[HSE06 + SOC] Bi2Ge3S6 (R3m): undoped conductivity over relaxation time (a, 300 K) = 56 ×10¹⁸ per Ω m s, undoped conductivity over relaxation time (a, 600 K) = 54 ×10¹⁸ per Ω m s, undoped conductivity over relaxation time (a, 900 K) = 52 ×10¹⁸ per Ω m s
[GFN1-xTB (tight binding)] In₅NP₃As (Imm2): shear modulus (Hill average) = 20.96 GPa, Young's modulus (Hill average) = 56.73 GPa, Poisson's ratio (Hill average) = 0.353, Vickers hardness (empirical estimate) = 3.165 GPa, longitudinal speed of sound in a polycrystal = 4.267 km/s, transverse speed of sound in a polycrystal = 2.032 km/s
[MACE-MPA-0 (machine-learned potential)] FeHf₂N (R3m): elastic constant C44 = 55.32 GPa, Poisson's ratio (Hill average) = 0.289, longitudinal speed of sound in a polycrystal = 4.102 km/s, transverse speed of sound in a polycrystal = 2.233 km/s, elastic Debye temperature = 306.6 K
[r2SCAN+rVV10] Ni₂SbSe₂ (P6₃/mmc): mean interband ε2 from 800 to 2500 nm = 30